{"formula": "B₄AsP₃", "sg": "Cm", "xc": "RPA@r2SCAN", "enthalpy of mixing ΔH_mix from the P63mc end members BP and BAs [meV atom⁻¹]": 15.01}